With r2SCAN+rVV10, we obtain for a TaN (10-10) (P-6m2)/Dy$_{2}$O$_{3}$ (110) stack a shortest distance across of 1.86 Å and an interface dipole of 2.88 eV. With r2SCAN+rVV10, we obtain for a Ni$_{3}$P (110)/FeSi (110) stack a shortest distance across of 2.20 Å and an interface dipole of -0.40 eV.